Calculated properties

ordered ZnSnAs1.5P0.5 (C2, No. 5) / strained cells' levels (r2SCAN, without spin-orbit coupling) / deformation potential E_def of the valence band 1.9 eV
LiGaSe2 (I-42d) / strained cells' levels (r2SCAN, without spin-orbit coupling) / deformation potential E_def of the valence band 1.0 eV
CaGeSe2 (R-3m, No. 166), temperature: 900, bands: hse06, carriers: holes, doping: 19 / strained cells' levels (r2SCAN, without spin-orbit coupling) / deformation potential E_def of the valence band 2.1 eV
ordered Mg0.25Cd0.75Se (P-43m, No. 215) / strained cells' levels (r2SCAN, without spin-orbit coupling) / deformation potential E_def of the valence band 1.1 eV